Simulation summary

Compound; Symmetry; Functional; Formation enthalpy [eV per atom]
CaIn2Sn; P4/mmm; r²SCAN; -0.4
tetragonal Lu3BC3; P4/mmm; r²SCAN+rVV10; -0.7